rhombohedral TaZr₂B₆ in R-3m
functional: PET-OMAD-S (machine-learned potential)
transverse elastic wave velocity in the polycrystal: 4.987 km s⁻¹
Debye temperature (elastic): 766.3 K

cubic ordered Sr₀.₂₅Ca₀.₇₅ in Pm-3m
functional: DFT (PBEsol)
transverse elastic wave velocity in the polycrystal: 1.930 km s⁻¹
Debye temperature (elastic): 182.9 K

tetragonal B₂AsN in P-4m2
functional: DFT (PBE)
transverse elastic wave velocity in the polycrystal: 5.953 km s⁻¹
Debye temperature (elastic): 914.4 K

cubic ordered Mg₀.₂₅Zn₀.₇₅O in Pm-3m
functional: DFT (PBEsol)
transverse elastic wave velocity in the polycrystal: 3.674 km s⁻¹
Debye temperature (elastic): 573.7 K

cubic ordered Hf₀.₇₅Ti₀.₂₅N in Pm-3m
functional: PET-OMAD-S (machine-learned potential)
transverse elastic wave velocity in the polycrystal: 3.577 km s⁻¹
Debye temperature (elastic): 532.5 K

wurtzite Si₀.₅Ge₀.₅ in P6₃mc, +1.2% (0001) biaxial strain
functional: DFT (PBEsol)
transverse elastic wave velocity in the polycrystal: 3.804 km s⁻¹
Debye temperature (elastic): 448.8 K

wurtzite boron nitride
functional: PET-OMAD-S (machine-learned potential)
transverse elastic wave velocity in the polycrystal: 10.12 km s⁻¹
Debye temperature (elastic): 1831 K
observed: transverse speed of sound = 11450 m/s, or 11.45 km/s (wurtzite, orientational average, inelastic X-ray scattering), Debye temperature = 1400 K (wurtzite, 300 K)

cristobalite-type boron arsenate, +1% (001) biaxial strain
functional: DFT (PBEsol)
transverse elastic wave velocity in the polycrystal: 3.394 km s⁻¹
Debye temperature (elastic): 489.9 K

cubic PbMg₃Se₄ in Pm-3m
functional: PET-OMAD-S (machine-learned potential)
transverse elastic wave velocity in the polycrystal: 2.455 km s⁻¹
Debye temperature (elastic): 286.1 K

orthorhombic ordered Sn₀.₂₅Si₀.₇₅ in Fmm2, -0.5% (001) biaxial strain
functional: DFT (PBEsol)
transverse elastic wave velocity in the polycrystal: 3.155 km s⁻¹
Debye temperature (elastic): 361.6 K

ZnSe (zinc selenide), -2% (111) biaxial strain
functional: DFT (PBEsol)
transverse elastic wave velocity in the polycrystal: 2.275 km s⁻¹
Debye temperature (elastic): 272.2 K
observed: unstrained ZnSe (F-43m): transverse speed of sound = 2.46 km/s, Debye temperature = 271 K

tetragonal ordered Sn₀.₅Si₀.₅O₂ in I4₁md
functional: DFT (PBEsol)
transverse elastic wave velocity in the polycrystal: 4.043 km s⁻¹
Debye temperature (elastic): 623.9 K

tetragonal Mo₂SrBaO₈ in I-4
functional: PET-OMAD-S (machine-learned potential)
transverse elastic wave velocity in the polycrystal: 2.382 km s⁻¹
Debye temperature (elastic): 318.7 K

α-beryllium sulfate, +1.2% (001) biaxial strain
functional: DFT (PBEsol)
transverse elastic wave velocity in the polycrystal: 3.659 km s⁻¹
Debye temperature (elastic): 520.0 K

BeZnSe2 in R3m, +1% biaxial strain in the (0001) plane
functional: DFT (PBEsol)
transverse elastic wave velocity in the polycrystal: 2.750 km s⁻¹
Debye temperature (elastic): 336.4 K

alpha-magnesium hydride, uniaxial [110] strain of -0.5%
functional: DFT (PBEsol)
transverse elastic wave velocity in the polycrystal: 4.737 km s⁻¹
Debye temperature (elastic): 726.5 K

TiSiRu2 in P4/mmm
functional: PET-OMAD-S (machine-learned potential)
transverse elastic wave velocity in the polycrystal: 3.935 km s⁻¹
Debye temperature (elastic): 553.0 K

tetragonal Al₂GaBN₄ in I-42m
functional: DFT (PBEsol)
transverse elastic wave velocity in the polycrystal: 5.891 km s⁻¹
Debye temperature (elastic): 922.5 K

trigonal ordered Ga₀.₅In₀.₅P in P3m1
functional: DFT (PBEsol)
transverse elastic wave velocity in the polycrystal: 2.949 km s⁻¹
Debye temperature (elastic): 345.4 K

K4Br3Cl in Pm-3m
functional: PET-OMAD-S (machine-learned potential)
transverse elastic wave velocity in the polycrystal: 1.778 km s⁻¹
Debye temperature (elastic): 181.9 K

monoclinic AlIn₂PSb₂ in Cm
functional: DFT (PBEsol)
transverse elastic wave velocity in the polycrystal: 2.321 km s⁻¹
Debye temperature (elastic): 250.4 K

orthorhombic Mg₃Li₅ in Cmmm
functional: DFT-LDA
transverse elastic wave velocity in the polycrystal: 3.200 km s⁻¹
Debye temperature (elastic): 398.5 K

trigonal ordered Mg₀.₅Zn₀.₅O in P3m1, +1.5% (0001) biaxial strain
functional: DFT (PBEsol)
transverse elastic wave velocity in the polycrystal: 3.119 km s⁻¹
Debye temperature (elastic): 456.7 K

InGa2P2As in P3m1
functional: DFT (PBEsol)
transverse elastic wave velocity in the polycrystal: 2.933 km s⁻¹
Debye temperature (elastic): 342.8 K